DFT results

Task: estimate the r2SCAN+rVV10 result for K$_2$MgTe$_2$ (Ibam).
Answer: m$_h$* (∥ c) 1.1 mₑ, hole eff. mass (b direction) 4.2 mₑ and hole effective mass along the a axis 11 mₑ

Q: What does r2SCAN+rVV10 with HSE06 band edges give for tellurium on the iodine site (Te$_{I}$) in Rb$_3$Tl$_2$I$_5$ (C2/m) (2c site (0, 0, 0.5), most favorable growth conditions for this defect)?
A: The E$_{form}$ (E$_F$ at midgap) is 0.51 eV.

Task: estimate the DFT-r2SCAN result for Y$_2$Sn$_5$ (Pmmn).
Answer: modulus of rigidity 38.7 GPa, Young's modulus 96.2 GPa, Poisson's ratio 0.24, ρ$_{calc}$ 6.89 g cm⁻³, K 61.6 GPa and universal anisotropy 0.42

Q: What does r2SCAN+rVV10 give for Au2SeS (Cm)?
A: The formation energy is -0.08 eV per atom.

Task: estimate the DFT-r2SCAN result for Tl$_2$Cu$_2$ZrSe$_4$ (C2/m) ((001) plane strained biaxially by +1%, remaining dimensions unchanged).
Answer: calculated energy band gap 0.32 eV

Task: estimate the DFT-r2SCAN result for ScZr$_2$Mn$_9$ (C2).
Answer: 44 component of the elastic stiffness tensor in Voigt notation 63.1 GPa, 55 component of the elastic stiffness tensor in Voigt notation 51.3 GPa, 66 component of the elastic stiffness tensor in Voigt notation 68.6 GPa, 15 component of the elastic stiffness tensor in Voigt notation -3.3 GPa, 25 component of the elastic stiffness tensor in Voigt notation -2.0 GPa and 35 component of the elastic stiffness tensor in Voigt notation 1.6 GPa

Task: estimate the HSE06+SOC result for Cu$_2$ZnSiTe$_3$S (Cm).
Answer: undoped electrical conductivity over relaxation time at 600 K 0.00014 ×10¹⁸ per Ω m s and undoped electrical conductivity over relaxation time at 900 K 0.0079 ×10¹⁸ per Ω m s

Task: estimate the DFT-r2SCAN result for Mn$_2$GaV$_2$Se$_8$ (Imm2).
Answer: volume 22.0 Å3/atom

Q: What does DFT-PBEsol give for Ca$_4$Ni$_4$Al (C2/m) ((010)-plane biaxial strain: +1.5%) (remark: doubtful)?
A: The density of states N(E) averaged over approximately E$_F$ ± 0.2 eV is 0.532 states/eV per atom.

Task: estimate the DFT-r2SCAN result for Ni$_4$PdZn$_5$ (P4/mmm) (remark: elastically unstable).
Answer: 11 component of the elastic stiffness tensor in Voigt notation 161 GPa, 12 component of the elastic stiffness tensor in Voigt notation 196 GPa, 13 component of the elastic stiffness tensor in Voigt notation 147 GPa, 33 component of the elastic stiffness tensor in Voigt notation 220 GPa, 44 component of the elastic stiffness tensor in Voigt notation 107 GPa and 66 component of the elastic stiffness tensor in Voigt notation 119 GPa

Q: What does DFT-r2SCAN give for MnRu$_2$Rh$_9$ (P$\bar{1}$)?
A: The volume is 13.7 Å3/atom.

Task: estimate the DFT-r2SCAN result for Ca$_3$MoN$_4$ (Pmn2$_1$).
Answer: 44 component of the elastic stiffness tensor in Voigt notation 58.6 GPa, 55 component of the elastic stiffness tensor in Voigt notation 62.3 GPa and 66 component of the elastic stiffness tensor in Voigt notation 12.9 GPa

Q: What does DFT-HSE06 give for HfCu$_2$Zn (P4/mmm)?
A: The calculated energy band gap is 0.00 eV.

Task: estimate the PBEsol+SOC result for TiCu$_3$ (Pm$\bar{3}$m) (lattice fixed to that of TiPd$_3$).
Answer: magnetic moment 0.33 μ_B/atom

Q: What does DFT-r2SCAN give for Pt$_3$GeBi$_2$ (Cmcm)?
A: The absorptive part of the interband relative permittivity at 0.5 eV is 117, the absorptive part of the interband relative permittivity at 0.75 eV is 102, the absorptive part of the interband relative permittivity at 1 eV is 67, the absorptive part of the interband relative permittivity at 1.25 eV is 43, the absorptive part of the interband relative permittivity at 1.5 eV is 31 and the absorptive part of the interband relative permittivity at 2 eV is 18.

Task: estimate the r2SCAN with HSE06 band edges result for antimony on the molybdenum site (Sb$_{Mo}$) in MoO$_3$ (P6$_3$/m) (assuming phase equilibrium with the bulk decomposition products).
Answer: formation energy at the VBM for charge state +2 -0.55 eV, formation energy at the VBM for charge state +1 0.67 eV, formation energy at the VBM for charge state 0 2.19 eV and formation energy at the VBM for charge state -1 4.87 eV

Q: What does optB88-vdW give for WMoVCrC2 (P4mm)?
A: The volume is 11.2 Å3/atom.

Task: estimate the DFT-HSE06 result for O vacancy in dolomite-type BaTi(BO3)2 (R-3) (remark: further charges may be stable; The perfect crystal gains by a distortion that a defect or a carrier set off in another calculation, so it is probably unstable at 0 K, and these numbers are for the undistorted form).
Answer: E(2+/+) - E$_{VBM}$ 3.30 eV and E$_{CBM}$ - E(2+/+) 0.94 eV

Q: What does DFT-r2SCAN give for Cu7Al (Fm-3m)?
A: The phonon cutoff energy is 40 meV.

Q: What does DFT-PBEsol give for Au8Zn2Tl (C2/m)?
A: The volume is 17.5 Å3/atom.

Q: What does r2SCAN and r2SCAN+rVV10 give for HgC$_4$N$_2$H$_4$Cl$_2$ (C2/m)?
A: The highest polar longitudinal optical phonon frequency is 3187 1/cm.

Task: estimate the HISS result for BaHgS$_2$ (Pmc2$_1$) (r2SCAN+rVV10 optimized structure).
Answer: calculated energy band gap 2.32 eV

Task: estimate the DFT-r2SCAN result for TiFeRhSn (F$\bar{4}$3m).
Answer: ε$_1$ at 633 nm 8.4 and imaginary relative permittivity (2nk) at 633 nm 16

Task: estimate the DFT-HSE06 result for Ti$_4$Nb$_7$Mo (I4/mmm) (remark: without LO-TO splitting).
Answer: highest Γ-point phonon frequency 219 1/cm